DFT results

Nb2Rh2GaBi [I-42d] | vdW-DF2 | unit-cell volume: 506.0 Å³ | number of atoms in the cell: 24
AsPPt2Rb4 [Amm2] | r2SCAN+rVV10 | cell volume V: 458.7 Å³ | number of atoms in the cell: 16